First-principles data

compound & space group & functional & rms displacement of Sr along the a axis at 298 K [angstrom] & RMS atomic displacement (Sr, b axis, 298 K) [angstrom] & square root of the c-axis mean-square displacement (MSD) of Sr at 298 K [angstrom] & rms displacement of In along the a axis at 298 K [angstrom] & RMS atomic displacement (In, b axis, 298 K) [angstrom] & square root of the c-axis mean-square displacement (MSD) of In at 298 K [angstrom] \\
\hline
Sr2InGaO5 & Cmc2_1 & DFT (r2SCAN) & 0.071 & 0.074 & 0.091 & 0.059 & 0.074 & 0.070 \\